Computed values

Compound & Symmetry & Method & Result \\
\hline
MgNbZn$_2$ & No. 123 & r²SCAN & elastic constant (C11) 186 GPa; elastic constant (C12) 50.0 GPa; elastic constant (C13) 76.5 GPa; elastic constant (C33) 117 GPa; elastic constant (C44) 105 GPa; elastic constant (C66) 36.3 GPa \\
Zr$_2$V$_4$Zn$_3$N$_3$ & No. 15 & r²SCAN & elastic constant (C44) 118 GPa; elastic constant (C55) 118 GPa; elastic constant (C66) 128 GPa; elastic constant (C15) -3.9 GPa; elastic constant (C25) -1.7 GPa; elastic constant (C35) 0.4 GPa \\
InSb2S4F & C2/m & r2SCAN+rVV10 & elastic constant (C46) 14.8 GPa \\
Y$_3$Al & No. 221 & r²SCAN & elastic constant (C11) 84.1 GPa; elastic constant (C12) 31.2 GPa; elastic constant (C44) 37.1 GPa \\